Computed values

r²SCAN gives K2(H2O2)(C2O4) (C2/c, #15) an electron band mass of 8.20 mₑ. r2SCAN+rVV10 predicts that FrGdZnS3 (Cmcm, #63) has an electron band mass of 1.60 mₑ. r2SCAN+rVV10 predicts that Bi2CuPaS6 (R3, #146) has an electron band mass of 12.00 mₑ. r2SCAN+rVV10 gives guanine (C5H5N5O) an electron band mass of 3.30 mₑ.